When La₅As₄Te (C2/m, #12) is calculated with r²SCAN+rVV10, the optical reflectivity R at 450 nm is 32 %, the optical reflectivity R at 550 nm is 32 %, the optical reflectivity R at 633 nm is 34 % and the optical reflectivity R at 650 nm is 34 %.

We ran r2SCAN meta-GGA on Ti₆Ga₂C (P4/mmm, #123) (ε = +2% along [001], all other strain components zero) and found that its wavenumber of the lowest-lying optical phonon at the Brillouin zone centre (negative if imaginary) is 134.7 cm^-1.